Computed values

We ran DFT (r2SCAN) on tetragonal copper(II) selenide [No. 131] and found that its unit cell volume is 83.71 Å³ and its number of atoms in the cell is 4.